DFT results

* amorphous Zr₀.₅Cu₀.₅ alloy: r2SCAN (remark: a learned potential made the glass) vibrational entropy at 300 K 4.47 k_B per atom, zero-point energy 26.8 meV/atom
* VIr in Pm3̄m: PBEsol+DMFT electronic heat capacity coefficient γ 22.30 mJ/(mol K²)
* Zr₂Bi in I4/mmm: r2SCAN energy above hull 0.0 meV/atom, cohesive energy 4.97 eV/atom, states at Fermi level 0.64 per eV per atom, unenhanced Sommerfeld coefficient 4.53 mJ/(mol K²), density 9.09 g/cm³, formation energy with spin-orbit coupling -0.382 eV/atom
* Ca₂LaMn₃O₉ in Pnma: r2SCAN+U energy above hull 2 meV/atom, states at Fermi level 0.13 per eV per atom, unenhanced Sommerfeld coefficient 4.5 mJ/(mol K²), density 5.33 g/cm³
* Y₃Pd₁₂Sb in P4/mmm: r2SCAN energy above hull 10 meV/atom, cohesive energy 4.77 eV/atom, states at Fermi level 0.27 per eV per atom, unenhanced Sommerfeld coefficient 10.2 mJ/(mol K²), density 10.21 g/cm³, formation energy with spin-orbit coupling -0.753 eV/atom
* Er3Cu4Si4 in Immm: r2SCAN energy above hull 0.0 meV/atom, states at Fermi level 0.20 per eV per atom, unenhanced Sommerfeld coefficient 5.2 mJ/(mol K²), density 8.06 g/cm³
* Ba₃BiBr₂ in Immm: a learned potential, harmonic, at constant volume, without any electrons' part, on a structure that the potential relaxed and DFT didn't harmonic heat capacity at 298 K by a learned potential 147.6 J/(mol K)
* Pd₃CuZn₂ in Cmmm: r2SCAN energy above hull 7 meV/atom, cohesive energy 3.66 eV/atom, states at Fermi level 0.30 per eV per atom, unenhanced Sommerfeld coefficient 4.20 mJ/(mol K²), density 10.43 g/cm³
* TbPdSn in Pnma: r2SCAN (remark: 4f levels left out) energy above hull 7 meV/atom, states at Fermi level 0.45 per eV per atom, unenhanced Sommerfeld coefficient 3.18 mJ/(mol K²), density 9.62 g/cm³, formation energy with spin-orbit coupling -0.987 eV/atom
* LiCa7Mg15GaO24 in P3m1: a learned potential, harmonic, on a structure that the potential relaxed and DFT didn't ratio of the lowest phonon gap's upper edge to its lower (1 if there is no gap) by a learned potential 1, zero-point energy by a learned potential 67.6 meV per atom, vibrational entropy at 298 K by a learned potential 763 J/(mol K)
* CsSrCrS₄ in P2₁/m: r2SCAN+rVV10 energy above hull 111 meV/atom, cohesive energy 4.05 eV/atom, states at Fermi level 0.37 per eV per atom, unenhanced Sommerfeld coefficient 6.02 mJ/(mol K²), density 3.48 g/cm³
* La₂FeCoGe₄ in Amm2: r2SCAN energy above hull 49 meV/atom, cohesive energy 4.68 eV/atom, states at Fermi level 0.54 per eV per atom, unenhanced Sommerfeld coefficient 10.24 mJ/(mol K²), density 7.17 g/cm³